Task: estimate the r2SCAN+U result for monoclinic K$_3$Sc$_2$MoO$_6$ [C2/m].
Answer: electron occupation of the 2p subshell per oxygen atom 5.1 and occupied O 2p band center relative to the valence band maximum -3.05 eV

Q: What does r2SCAN+rVV10 give for orthorhombic Li$_2$S$_2$O$_6$·2H$_2$O [Pnma]?
A: The electron occupation of the 1s subshell per hydrogen atom is 0.4, the occupied H 1s band center relative to the valence band maximum is -6.23 eV, the electron occupation of the 3p subshell per sulfur atom is 1.8, the occupied S 3p band center relative to the valence band maximum is -6.26 eV, the electron occupation of the 2p subshell per oxygen atom is 4.9 and the occupied O 2p band center relative to the valence band maximum is -2.81 eV.

Task: estimate the DFT (r2SCAN) result for Ca2Zn2Al [C2/m].
Answer: electron occupation of the 3d subshell per zinc atom 10, centre of gravity of the occupied Zn 3d states with respect to the Fermi energy -7.35 eV, electron occupation of the 3p subshell per aluminum atom 3.4 and centre of gravity of the occupied Al 3p states with respect to the Fermi energy -2.12 eV

Q: What does DFT (r2SCAN) give for tetragonal LaCuPO [P4/nmm]?
A: The electron occupation of the 5d subshell per lanthanum atom is 1.4, the centre of gravity of the occupied La 5d states with respect to the Fermi energy is -3.74 eV, the electron occupation of the 4f subshell per lanthanum atom is 0.2, the centre of gravity of the occupied La 4f states with respect to the Fermi energy is -2.70 eV, the electron occupation of the 3d subshell per copper atom is 9.6 and the centre of gravity of the occupied Cu 3d states with respect to the Fermi energy is -3.41 eV.

Task: estimate the DFT (r2SCAN) result for tetragonal TiCoGa$_5$ [P4/mmm].
Answer: electron occupation of the 4p subshell per gallium atom 2.1 and centre of gravity of the occupied Ga 4p states with respect to the Fermi energy -4.50 eV

Q: What does DFT (r2SCAN) give for monoclinic ScGa$_3$N$_4$ [Cm]?
A: The electron occupation of the 3d subshell per scandium atom is 1.4, the occupied Sc 3d band center relative to the valence band maximum is -2.01 eV, the electron occupation of the 4s subshell per gallium atom is 0.8, the occupied Ga 4s band center relative to the valence band maximum is -6.95 eV, the electron occupation of the 4p subshell per gallium atom is 1.0 and the occupied Ga 4p band center relative to the valence band maximum is -3.26 eV.

Q: What does DFT (r2SCAN) give for tetragonal Ti$_2$RhGe$_2$ [P4/mbm]?
A: The electron occupation of the 4p subshell per germanium atom is 3.0 and the centre of gravity of the occupied Ge 4p states with respect to the Fermi energy is -3.97 eV.

Q: What does DFT (r2SCAN) give for orthorhombic Na$_4$AgCl$_5$ [Immm]?
A: The electron occupation of the 4d subshell per silver atom is 9.9, the occupied Ag 4d band center relative to the valence band maximum is -1.75 eV, the electron occupation of the 3p subshell per chlorine atom is 5.7 and the occupied Cl 3p band center relative to the valence band maximum is -2.58 eV.